- hexagonal AgAs (space group P6₃/mmc, hexagonal): DFT-PBE cell volume (4 atoms) 81.89 Å³
- wurtzite GaAs (space group P6₃mc, hexagonal): DFT-PBE cell volume 95.89 Å³, number of atoms in the cell 4, volume per atom 23.97 Å³
- rhombohedral Pt₂Li₅H₁₂ (space group R3̄m, rhombohedral): DFT-r2SCAN cell volume (hexagonal axes, Z = 3) 599.1 Å³, volume per atom 10.51 Å³
- GaAlP2 (space group R3m): DFT-PBEsol cell volume (hexagonal axes) 243.6 Å³, number of formula units Z 3, volume per atom 20.30 Å³